DFT results

Ag2CaSiSe4 in I222, no. 23
functional: DFT-r2SCAN
refractive index for polarisation parallel to the a-axis: 2.790
nb: 2.470
refractive index nc (E ∥ c): 2.715

VMoS3Se in Cm, no. 8, isolated sheet, 2-layer stack
functional: r2SCAN+D3(BJ)
cleavage energy: 0.51 J/m²

Bi3RhMn in Cmmm, no. 65
functional: r2SCAN+rVV10
volumetric mass density: 10.39 g/cm³
formation energy ΔEcp relative to the most competing phases: 23 meV atom⁻¹
cohesive energy of the solid: 3.53 eV/atom
N(EF): 0.38 per eV per atom

ZnCuPt2Sc2 in Ibam, no. 72
functional: DFT-r2SCAN
occupation n_3d per Sc atom: 1.8
centroid of the occupied Sc 3d PDOS (EF = 0): -2.59 eV
occupation n_5d per Pt atom: 9.1
centroid of the occupied Pt 5d PDOS (EF = 0): -3.82 eV
occupation n_3d per Cu atom: 9.8
centroid of the occupied Cu 3d PDOS (EF = 0): -2.91 eV

ZnBaO2 in Pnma, no. 62
functional: DFT-HSE06
computed largest gap near EF: 3.940 eV
computed energy of the lowest unoccupied state relative to the highest occupied state: 3.940 eV

RuFeTaZr in P4mm, no. 99
functional: DFT-r2SCAN
principal component of the electric field gradient at the zirconium site: -1.69 ×10²¹ V/m²
Zr quadrupolar asymmetry parameter ηQ: 0.00
magnitude of CQ(Zr): 7.18 MHz
max. NQR freq. (Zr): 2.16 MHz
principal component of the electric field gradient at the tantalum site: 1.11 ×10²¹ V/m²
Ta quadrupolar asymmetry parameter ηQ: 0.00

Rh6MnSiAs3 in P-6m2, no. 187
functional: DFT-r2SCAN
principal component of the electric field gradient at the manganese site: -0.41 ×10²¹ V/m²
Mn quadrupolar asymmetry parameter ηQ: 0.00
magnitude of CQ(Mn): 3.25 MHz
max. NQR freq. (Mn): 0.975 MHz
principal component of the electric field gradient at the silicon site: -0.36 ×10²¹ V/m²
Si quadrupolar asymmetry parameter ηQ: 0.00

LaY2C6 in C2/m
functional: DFT-r2SCAN
modulus of rigidity: 43.7 GPa
E-modulus: 116 GPa
ν: 0.32
volumetric mass density: 4.80 g/cm³
hydrostatic bulk modulus: 106 GPa
universal anisotropy: 7.4

SnCaSeS in Pmm2, no. 25
functional: DFT-HSE06
computed band gap: 0.22 eV

Zn4Cu8Sc in I4/mmm, no. 139
functional: DFT-r2SCAN
Fermi-level density of states: 0.38 per eV per atom

Ca4SbAsO in I4mm
functional: GW (G₀W₀@r2SCAN)
computed band gap: 2.45 eV

Ga2Au2SeS3 in C2, no. 5
functional: DFT-r2SCAN
density of states effective mass for electrons: 0.25 m_e
conduction band effective density of states Nc at 300 K: 3.2e+18 per cm³
energy offset of the second conduction band from the first: 0.86 eV
effective hole mass: 1.3 m_e
hole DOS effective mass: 1.4 m_e
effective DOS Nv (T = 300 K): 4.3e+19 per cm³

SnMgO3 in P2_1/m, no. 11, under uniaxial strain of -0.8% in the [010] direction
functional: DFT-PBEsol
frequency of the lowest Γ-point optical mode (negative values denote imaginary frequencies): 89.88 cm-1

CaNi4Ga4 in P42/nmc
functional: DFT-r2SCAN
hyperbolic bandwidth: 0.00 eV
average interband ε₂ between 800 and 2500 nm: 33

Ru2CrGe in P4/mmm
functional: DFT-r2SCAN
imaginary part of the interband dielectric function at 0.5 eV: 18
imaginary part of the interband dielectric function at 0.75 eV: 28
imaginary part of the interband dielectric function at 1 eV: 29
imaginary part of the interband dielectric function at 1.25 eV: 37
imaginary part of the interband dielectric function at 1.5 eV: 38
imaginary part of the interband dielectric function at 2 eV: 29

Au2Cu5Pd4 in C2/m, no. 12
functional: DFT-r2SCAN
plasma energy: 5.57 eV
Fermi-surface rms average of vF: 6.87 ×10⁵ m/s
λ × ρ0: 11.9 ×10⁻¹⁶ Ω m²
minimum plasma frequency: 5.04 eV
plasma frequency along the direction where it is highest: 5.95 eV
best-axis ρλ: 11.1 ×10⁻¹⁶ Ω m²

Ti2SiAsTe2 in P-4m2, no. 115
functional: rVV10
bulk modulus K: 50 GPa

LuOBr in P4/nmm, no. 129
functional: DFT-PBEsol
remark: without LO-TO splitting
highest-frequency Γ mode without LO–TO splitting: 575 cm-1

SbO5As in C2/c, no. 15, 600 K
functional: DFT-r2SCAN
median heat-carrier MFP: 20 nm
median velocity of the phonons responsible for heat conduction: 3.1 km s⁻¹
median lifetime of heat-carrying phonons: 5.8 ps

Ba24TiSn7O40 in I-4m2
functional: DFT-HSE06
computed band gap including spin-orbit coupling: 3.08 eV
volumetric mass density: 6.04 g/cm³
formation energy ΔEcp relative to the most competing phases: 92 meV atom⁻¹

ZnFeLa2O6 in R-3, no. 148
functional: DFT-PBEsol
electronic density of states near the Fermi level (within about 0.4 eV): 0.381 states/eV per atom
spin polarization near EF: -97.18 %
largest single-site spin moment (m_max): 1.639 μ_B

HgPbSTe in Pmm2, no. 25
functional: DFT-HSE06
V/N: 35.6 A^3/atom

Mo2Ho2C3 in C2/m, no. 12, conduction-band electrons
functional: r2SCAN + spin-orbit coupling
remark: The undoped crystal's own electrons and holes change the coefficient by 10 μV/K or more up to 10²¹ per cm³ at 300 K, up to 10²¹ at 600 K and up to 10²¹ at 900 K, and the second set's often at heavier doping and lower temperature too. Those values hang on the overlap, and on giving electrons and holes the same relaxation time. r2SCAN can close a real gap
largest ratio of power factor to scattering time at 300 K: 2.9 ×10¹⁰ W/(m K² s)
largest ratio of power factor to scattering time at 600 K: 6.3 ×10¹⁰ W/(m K² s)
largest ratio of power factor to scattering time at 900 K: 6.5 ×10¹⁰ W/(m K² s)

LiBr3 in R-3m, no. 166
functional: r2SCAN+rVV10
average partial charge on lithium by Bader partitioning: 0.91 e
average partial charge on bromine by Bader partitioning: -0.30 e